DFT results

compound & space group & theory & remark & result \\
\hline
ScHf3Si4 & Pm & r2SCAN & - & unit cell volume (Z = 1) 136.7 Å³ \\
ScNiAlN & P4/nmm & SevenNet-0 (machine-learned potential) & doubtful: it relaxed to a cell whose proportions differ from the given one's by over 8% & unit cell volume 105.0 Å³; number of atoms in the cell 8; volume per atom 13.12 Å³ \\